DFT results

Compound	Symmetry	Functional	Result
KVS2	I-42d	DFT-PBE	volume of the unit cell 430.2 Å³; number of atoms in the cell 16
ordered Ta0.5Nb0.5As	Pc	DFT-PBEsol	volume of the unit cell 137.0 Å³; number of atoms in the cell 8
A15 Cr3Ge	-	DFT-PBE	volume of the unit cell 96.38 Å³; number of formula units Z 2
ordered ZnTe0.75Se0.25	P-43m	r2SCAN+rVV10	volume of the unit cell 213.6 Å³; number of atoms in the cell 8